crystal & symmetry & theory & remark & result \\
\hline
Mn2Fe3Pd & C2/m & DFT-HSE06 & another spin order may be lower & magnetic moment 16.42 μB/formula unit \\
tetragonal TiTc$_2$O$_6$ & #136 & DFT-r2SCAN & - & total spin moment 0.00 μB/formula unit \\
orthorhombic RbAg$_2$F$_5$ & #65 & DFT-r2SCAN & - & magnetic moment per formula unit 0.00 μB \\
tetragonal BaEu$_3$H$_4$Cl$_4$ & #107 & DFT-PBEsol & another spin order may be lower & magnetic moment 21.0 μB per formula unit \\
tetragonal Tl$_2$CdSiTe$_4$ & #121 & r²SCAN+rVV10 & - & total magnetic moment 0.00 μB per formula unit \\
monoclinic CaLa$_2$B$_{10}$O$_{19}$ & #5 & DFT-r2SCAN & - & net moment 0.00 μB per formula unit \\
monoclinic VPtTe$_4$ & #10 & DFT-PBEsol & other calculations of this phase find no net moment & net magnetic moment 1.59 μB per formula unit \\
Ba2SrAl2N4 & Pna21 & DFT-r2SCAN & - & magnetic moment 0.00 μB per formula unit \\
Ru$_{2}$ErSi$_{2}$ & I4/mmm & r²SCAN+SOC & other calculations of this phase find no net moment & net magnetic moment 2.92 μB/formula unit \\
hexagonal Mn$_2$Be$_{14}$Al$_3$ & #187 & DFT-r2SCAN & - & total spin moment per formula unit 0.00 μB \\
rhombohedral Al$_3$BC$_3$ & #161 & DFT-r2SCAN & - & total magnetic moment per formula unit 0.00 μB \\
orthorhombic GdYGa$_2$O$_6$ & #26 & DFT-r2SCAN & - & total spin moment 0.00 μB/formula unit \\
trigonal Nb$_3$Pd$_4$C$_3$ & #143 & DFT-r2SCAN & the magnetic order is undecided & magnetic moment 0.8 μB/formula unit \\
orthorhombic Ti$_2$WVO$_8$ & #65 & DFT-PBEsol & not the ground state & magnetic moment 2.67 μB/formula unit \\
orthorhombic BaSrRu$_2$O$_6$ & #51 & DFT-r2SCAN & - & magnetic moment 4.01 μB per formula unit \\
tetragonal Na$_3$Ag$_2$Br$_5$ & #139 & HSEsol & - & net moment 0.00 μB per formula unit \\
CsGeVI6 & C2 & r²SCAN+U+rVV10 & - & total spin moment 2.00 μB/formula unit \\
hexagonal V$_6$P$_2$N & #189 & DFT-r2SCAN & - & total magnetic moment 0.00 μB/formula unit \\
Sr4Cu2O7 & P21/c & r²SCAN+rVV10 & - & magnetic moment 0.00 μB/formula unit \\
monoclinic Li$_2$NiF$_5$ & #10 & r²SCAN+U & - & net moment 0.00 μB per formula unit \\
trigonal LiMnIrO$_6$ & #149 & v2-sregTM & doubtful; another spin order may be lower & magnetic moment per formula unit 1.02 μB \\
monoclinic Ga$_8$Si & #13 & DFT-r2SCAN & - & net moment per formula unit 0.00 μB \\
tetragonal BiThNSe$_2$ & #129 & DFT-HSE06 & - & magnetic moment 0.00 μB/formula unit \\
rhombohedral Co$_3$Ge$_2$S$_2$ & #166 & DFT-r2SCAN & - & net magnetic moment 1.01 μB/formula unit \\
Cu3CdZn2O6 & P3m1 & AM05+U & doubtful; another spin order may be lower & net magnetic moment per formula unit 2.91 μB \\
hexagonal EuAgP & #194 & DFT-r2SCAN & - & total spin moment 7.00 μB per formula unit \\
rhombohedral SmInS$_3$ & #161 & r²SCAN+rVV10 & 4f moments left out & net moment 0.00 μB per formula unit \\
tetragonal Sr$_2$YFe$_3$O$_8$ & #123 & PBE+U & - & magnetic moment per formula unit 0.00 μB \\
rhombohedral Ca$_3$(PO$_4$)$_2$ & #148 & DFT-r2SCAN & - & net magnetic moment 0.00 μB/formula unit \\
trigonal LiIr$_2$Te$_4$ & #164 & r²SCAN+rVV10 & - & net moment 0.00 μB/formula unit \\
orthorhombic PtCoNi$_2$Al$_4$ & #38 & DFT-r2SCAN & another spin order may be lower & total magnetic moment 1.42 μB per formula unit \\
cubic NbMo$_2$Re & #216 & DFT-r2SCAN & - & net magnetic moment per formula unit 0.00 μB \\